First-principles data

With r2SCAN meta-GGA, we obtain for K2ZnP4O12 in Cc an electron effective mass of 0.53 m_e. Calculations on Ba2BN2Cl in No. 166 with r2SCAN meta-GGA yield a hole mass (in the ab plane) of 4.0 m_e and a hole mass (along c) of 21 m_e.